Crystal	Symmetry	Method	Result
dichromium carbide	Pbcn, No. 60	DFT (r2SCAN)	unit cell volume (Z = 4) 126.7 Å³
Sc2SbS	Pnma	DFT (r2SCAN)	volume of the unit cell (Z = 4) 353.3 Å³
Mg2ZnTe3	P-3m1	PET-OMat-S (machine-learned potential)	volume of the unit cell 155.6 Å³; number of atoms in the cell 6
NaCl-type lutetium bismuthide	-	r²SCANh	volume of the unit cell 238.6 Å³; number of atoms in the cell 8; volume per atom 29.82 Å³
Cs2Co2O5	C2/m	r²SCAN+U	cell volume (Z = 4) 695.2 Å³
Al1 La1 Se3	P6$_3$/mmc, No. 194	DFT (PBEsol)	unit cell volume (Z = 2) 272.0 Å³; volume per atom 27.20 Å³
Sc3Zr3MnSb2	P-62m	DFT (r2SCAN)	unit-cell volume 203.8 Å³; number of formula units Z 1
Mg1 O3 Zn2	Cm, No. 8	MACE-MPA-0 (machine-learned potential)	unit cell volume 295.5 Å³; number of atoms in the cell 24
PbFCl-type CaFI	-	DFT (PBEsol)	cell volume V (Z = 2) 142.4 Å³
Br1 Mg4 Sb1 Te2	I$\bar{4}$2m, No. 121	r²SCAN+rVV10	unit cell volume 524.3 Å³; number of atoms in the cell 16
F6 Ga1 Li1 Rb2	Fm$\bar{3}$m, No. 225	DFT (PBEsol)	cell volume V (Z = 4) 542.5 Å³
copper(I) iodide	C2/m, No. 12	rVV10	unit-cell volume 246.4 Å³; number of formula units Z 4
Cd2 S1 Se3 Zn2	P3m1, No. 156	Stillinger-Weber (force field)	cell volume 195.6 Å³; number of formula units Z 1
B2 MgAu	-	PET-MAD-S 1.6 (machine-learned potential)	conventional cell volume 35.24 Å³; number of formula units Z 1
Au6 Ba2 Ge1 Si1	P4mm, No. 99	DFT (PBEsol)	volume of the conventional unit cell 226.8 Å³; number of atoms in the cell 10
B96 C1 O15	R3m, No. 160	DFT (r2SCAN)	volume of the unit cell (hexagonal axes, 336 atoms) 2463 Å³; volume per atom 7.330 Å³
Rh7 Ta1	Fm$\bar{3}$m, No. 225	DFT (PBEsol)	unit cell volume 444.3 Å³; number of atoms in the cell 32; volume per atom 13.89 Å³
Al1 Cl6 Na2 Tl1	P4/mmm, No. 123	PET-MAD-S 1.6 (machine-learned potential)	volume of the unit cell 300.6 Å³; number of atoms in the cell 10
FeSb2	I4/mcm	DFT-LDA	unit cell volume (Z = 4) 230.5 Å³; volume per atom 19.21 Å³
calcium silicon nitride	Pbca, No. 61	r²SCANh	volume of the unit cell (Z = 16) 768.0 Å³; volume per atom 12.00 Å³
Co2 Ga1 V1	Fm$\bar{3}$m, No. 225	B3LYP	conventional cell volume 195.5 Å³; number of atoms in the cell 16
CaMgGa4	P6/mmm	DFT (r2SCAN)	volume of the unit cell (6 atoms) 118.6 Å³
Re3 Si1	Fm$\bar{3}$m, No. 225	hybrid DFT (HSE06)	volume of the unit cell (Z = 4) 222.2 Å³; volume per atom 13.89 Å³
Pb3 Se5 Te1 Zn3	P3m1, No. 156	DFT (r2SCAN)	unit cell volume (Z = 1) 371.1 Å³